- In₃Sn₂GeSb₃ (R3): PBEsol+D3(BJ) DOS within ~0.4 eV of EF 0.370 states/eV per atom, E_mix (ref. InSnSb and InGeSb, both P3m1) 6.508 meV atom⁻¹
- La₃CoAl₃Sn₂ (P31m), neutral Sn-on-Al antisite defect, supercell size: 27 atoms: LDA DOS within ~0.4 eV of EF 0.546 states/eV per atom, DOS spin polarization near EF 1.74 %, net μ_spin per cell 1.051 μ_B, highest spin moment of any atom 0.448 μ_B
- Cu2SnGeAs4 (I-4): r2SCAN DOS within ~0.4 eV of EF 0.431 states/eV per atom, highest Gamma-point phonon wavenumber of the calculated cell 249.3 cm^-1, E_mix (ref. CuGeAs₂ and CuSnAs₂, both I-42d) 3.129 meV atom⁻¹
- Mo₄Au₃O₁₂ (Im-3), +2% (001) biaxial strain: SOGGA DOS within ~0.4 eV of EF 0.303 states/eV per atom
- NbVMo6 (Amm2): LDA DOS within ~0.4 eV of EF 0.554 states/eV per atom
- SrCoRuGe₂ (I-4m2), neutral missing Co atom, supercell size: 25 atoms: PBEsol DOS within ~0.4 eV of EF 0.574 states/eV per atom
- BaMn₂PSb (I4mm), FM spin arrangement: MVS DOS within ~0.4 eV of EF 0.715 states/eV per atom, DOS spin polarization near EF -2.14 %, highest spin moment of any atom 3.245 μ_B
- TaNbAu8Ag2 (P4/mmm), 1 + 1 superlattice: r2SCAN DOS within ~0.4 eV of EF 0.447 states/eV per atom
- EuMo₆Se₈ (R-3), neutral Se-on-Mo antisite defect, supercell size: 30 atoms: PBEsol DOS within ~0.4 eV of EF 0.796 states/eV per atom, DOS spin polarization near EF 49.42 %, net μ_spin per cell 13.15 μ_B, highest spin moment of any atom 6.660 μ_B
- Y₃Pd₂Ga₇ (R-3m), in the unit cell of Y₃Pd₂Al₇: r2SCAN DOS within ~0.4 eV of EF 0.411 states/eV per atom
- LaRh₂ZnSi (P4/nmm), neutral H at an interstitial site, supercell size: 30 atoms: r2SCAN+rVV10+SOC DOS within ~0.4 eV of EF 0.411 states/eV per atom
- SnPbHg₆Se₆Te₂ (Pm): PBEsol DOS within ~0.4 eV of EF 0.307 states/eV per atom
- InSb (Pmna), -3% [001] uniaxial strain: HSE06 DOS within ~0.4 eV of EF 0.435 states/eV per atom, axial stress under uniaxial loading (tensile positive) -2.858 GPa
- HfTaSn₂S₈ (C2/m), Bi at the Sn position, 1-in-4 replacement: rev-vdW-DF2 DOS within ~0.4 eV of EF 0.310 states/eV per atom
- NbIr₃ (Pm-3m), Sn at the Ir position, 1-in-24 replacement: PBEsol DOS within ~0.4 eV of EF 0.419 states/eV per atom
- TaSn₂PtS₈ (P3m1): HSE06 DOS within ~0.4 eV of EF 0.126 states/eV per atom